First-principles data

cubic Ra4Re6O19 (I23)
functional: DFT-r2SCAN
total spin moment: 0.00 μB/formula unit

orthorhombic YCrNbO6 (Pmn21)
functional: r²SCAN+U
remark: the magnetic order is undecided
total spin moment: 2.00 μB/formula unit

monoclinic Ca2IrNiO6 (P21/c)
functional: DFT-r2SCAN
total spin moment: 0.5 μB/formula unit

trigonal VHf3S4Te4 (P3m1)
functional: r²SCAN+rVV10
remark: another spin order may be lower
total spin moment: 1.25 μB/formula unit